{"compound": "orthorhombic ScInTe₃", "space_group": "Cmc2₁, orthorhombic", "method": "rev-vdW-DF2", "isolated-layer ionization energy IE (work function if metallic) [eV]": 5.262, "net magnetic moment per unit area of a freestanding monolayer [μB per nm²]": 0, "calculated monolayer Eg,dir − Eg [eV]": 0.20, "calculated band gap shift of the free-standing single layer relative to the bulk [eV]": 0.07}